{"formula": "Co2FeSi", "sg": "P42/mmc", "xc": "DFT (r2SCAN)", "remark": "another spin order may be lower", "total spin moment [μB/formula unit]": 5.71}
{"formula": "VRhCo4", "sg": "F-43m", "xc": "DFT (r2SCAN)", "remark": "doubtful; another spin order may be lower", "total spin moment [μB/formula unit]": 5.83}
{"formula": "PbNiPdO4", "sg": "Imma", "xc": "r2SCAN+U", "total spin moment [μB/formula unit]": 0.00}
{"formula": "Cu2HfI6", "sg": "P-3", "xc": "rev-vdW-DF2", "total spin moment [μB/formula unit]": 0.00}